Computed values

| Compound | Space group | Functional | Remark | Net magnetic moment [μB per formula unit] |
|---|---|---|---|---|
| HfCo2Si | No. 194 | r2SCAN+rVV10 | - | 0.00 |
| Er2AgAl3 | R-3m | DFT-r2SCAN | 4f moments left out | 0.00 |
| Bi2CuU | No. 129 | HISS | not the ground state | 2.30 |
| PbFe2 | No. 164 | DFT-r2SCAN | another spin order may be lower | 5.42 |
| Pd3Au4Fe2 | No. 12 | AM05 | another spin order may be lower | 7.07 |
| GaV3N | No. 63 | DFT-r2SCAN | the magnetic order is undecided | 0.00 |
| KTiOSe | Pmm2 | DFT-PBE | another spin order may be lower | 1.0 |
| TiSi2C2Sn | No. 44 | DFT-r2SCAN | another spin order may be lower | 1.34 |
| Ga3AuMg2 | No. 63 | DFT-r2SCAN | - | 0.00 |
| TlIn2O3(OH)3 | Pmn21 | HSE06+D3 | - | 0.00 |
| GaNbOs2 | No. 225 | DFT-r2SCAN | - | 0.00 |
| Bi4La2O9 | No. 5 | r2SCANh | - | 0.00 |